DFT results

| crystal | functional | remark | result |
|---|---|---|---|
| Cmcm YSi(111) on P41212 TeO2(101) | r2SCAN+rVV10 | this method failed a lab check: work of separation | work of separation W_sep 2.15 J/m² |
| hexagonal NbSi2(10-10) grown on rhombohedral NaInSe2(10-14) | r2SCAN+rVV10 | this method failed a lab check: work of separation | work of separation W_sep 1.34 J/m² |
| hexagonal Al5C3N(0001) grown on hexagonal WS2(0001) | r2SCAN+rVV10 | - | work of separation W_sep 0.67 J/m²; minimum interfacial distance 2.65 angstrom; interfacial dipole -0.72 eV |
| P63/mmc Ru(0001) on P42/mnm SnO2(100), fit 3 | r2SCAN+rVV10 | this method failed a lab check: work of separation | work of separation W_sep 2.28 J/m² |
| rhombohedral B13C2(0001) grown on palmierite-type Ba3P2O8(0001) | r2SCAN+rVV10 | this method failed a lab check: work of separation | work of separation W_sep 0.97 J/m² |
| tetragonal Ga2AsP(100) [zincblende (110)] grown on tetragonal InGaP2(100) [zincblende (110)] | r2SCAN+rVV10 | - | ideal work of separation 1.94 J/m²; minimum distance across the interface 2.36 angstrom; interfacial dipole -0.12 eV |
| cubic InP(110) grown on orthorhombic ScAlO3(100) | r2SCAN+rVV10 | - | work of separation W_sep 0.68 J/m²; minimum interfacial distance 1.69 angstrom; interfacial dipole 0.94 eV |
| cubic InP(110) grown on monoclinic HfS3(001) | r2SCAN+rVV10 | - | work of separation W_sep 0.24 J/m²; minimum interfacial distance 3.26 angstrom; interfacial dipole 0.18 eV |
| cubic YPd3(100) grown on kesterite Cu2ZnGeTe4(001) | r2SCAN+rVV10 | this method failed a lab check: work of separation | work of separation W_sep 2.44 J/m² |
| tetragonal BaSrTi2O6(110) [perovskite (100)] grown on cubic RuS2(100) | r2SCAN+rVV10 | - | work of separation W_sep 0.998 J/m²; minimum interfacial distance 2.59 angstrom; interfacial dipole 0.743 eV |
| orthorhombic BaNb2O6(010) grown on monoclinic AlNbO4(110) | r2SCAN+rVV10 | - | work of separation W_sep 1.26 J/m²; minimum interfacial distance 1.93 angstrom; interfacial dipole -0.703 eV |
| D8m V5Si3(110) grown on tetragonal MoO2(100) | r2SCAN+rVV10 | - | work of separation W_sep 3.22 J/m²; minimum interfacial distance 1.78 angstrom; contact potential difference -2.14 eV |
| hexagonal C(0001) grown on monoclinic SrGa4O7(110) | r2SCAN+rVV10 | this method failed a lab check: work of separation | work of separation W_sep 0.31 J/m² |
| ε-TaN-type TaN(10−11) covered by W(110) | r2SCAN+rVV10 | - | work of separation W_sep 4.20 J/m²; work of adhesion (capped at twice the metal surface energy) 4.20 J/m²; contact angle 86 °; interfacial distance 1.48 angstrom |
| hexagonal VB2(10-12) grown on 2H-AgAlO2(10-10) | r2SCAN+rVV10 | this method failed a lab check: work of separation | work of separation W_sep 2.46 J/m² |
| Re(0001) on Mo2N(001) (anti-anatase structure) | r2SCAN+rVV10 | - | work of separation W_sep 4.11 J/m²; work of adhesion (capped at twice the metal surface energy) 4.11 J/m²; contact angle 73.6 °; interfacial distance 2.27 angstrom |
| I4/mmm In(101) on Pm-3m BaMoO3(111) | r2SCAN+rVV10 | - | work of separation W_sep 1.96 J/m²; minimum interfacial distance 2.85 angstrom; contact potential difference -0.0463 eV |
| I4/m Nb21S8(110) on Fm-3m TiN(100) | r2SCAN+rVV10 | - | work of separation W_sep 2.53 J/m²; minimum interfacial distance 2.06 angstrom; contact potential difference 0.690 eV |
| TiO2(101) [P4_2/mnm] grown on grossite CaAl4O7(100) | r2SCAN+rVV10 | - | work of separation W_sep 1.29 J/m²; minimum interfacial distance 1.84 angstrom; interfacial dipole 1.12 eV |
| hexagonal Zr5Ge3(10-10) grown on L21 Co2FeSi(110) | r2SCAN+rVV10 | - | work of separation W_sep 3.81 J/m²; minimum interfacial distance 2.54 angstrom; contact potential difference -1.34 eV |
| R-3m Ba3P2O8(0001) on Amm2 BaTiO3(100) | r2SCAN+rVV10 | - | work of separation W_sep 0.729 J/m²; minimum interfacial distance 2.09 angstrom; interfacial dipole -2.93 eV |
| orthorhombic SrSn(111) grown on monoclinic Cu2SnS3(010) | r2SCAN+rVV10 | this method failed a lab check: work of separation | work of separation W_sep 1.49 J/m² |
| VN(110) covered by Ag(111) | r2SCAN+rVV10 | - | work of separation W_sep 2.04 J/m²; work of adhesion (capped at twice the metal surface energy) 2.04 J/m²; contact angle 49 °; interfacial distance 2.24 angstrom |
| I4/mcm KN3(100) on I41/amd YVO4(100) | r2SCAN+rVV10 | - | work of separation W_sep 0.951 J/m²; minimum interfacial distance 2.44 angstrom; interfacial dipole -1.07 eV |
| CoSi(001) covered by Bi(0001) | r2SCAN+rVV10 | - | work of separation W_sep 1.09 J/m²; contact angle 0 °; interfacial distance 2.28 angstrom |
| hexagonal Na3As(10-10) grown on orthorhombic ScAlO3(110) | r2SCAN+rVV10 | - | work of separation W_sep 1.08 J/m²; minimum interfacial distance 2.20 angstrom; interfacial dipole -0.512 eV |
| orthorhombic Nb3B4(001) grown on triclinic HfZrO4(001) [baddeleyite (001)] | r2SCAN+rVV10 | this method failed a lab check: work of separation | work of separation W_sep 2.55 J/m² |
| Fm-3m Al(111) on F-43m InP(111)A, fit 4 | r2SCAN+rVV10 | this method failed a lab check: work of separation | work of separation W_sep 1.23 J/m² |
| chalcopyrite ZnSnSb2(110) grown on orthorhombic CaB2O4(101) | r2SCAN+rVV10 | - | work of separation W_sep 0.60 J/m²; minimum interfacial distance 2.00 angstrom; interfacial dipole 0.45 eV |
| Cmcm CaSO4(010) on P21/c LaVO4(001), fit 2 | r2SCAN+rVV10 | - | work of separation W_sep 0.788 J/m²; minimum interfacial distance 2.36 angstrom; interfacial dipole -0.0634 eV |
| orthorhombic RuAs2(101) grown on orthorhombic Zn2SnO4(001) [spinel (100)] | r2SCAN+rVV10 | - | work of separation W_sep 1.51 J/m²; minimum interfacial distance 1.89 angstrom |
| P63/mmc InSe(0001) on P63/m LaBr3(10-10) | r2SCAN+rVV10 | - | work of separation W_sep 0.134 J/m²; minimum interfacial distance 3.37 angstrom; interfacial dipole 0.0205 eV |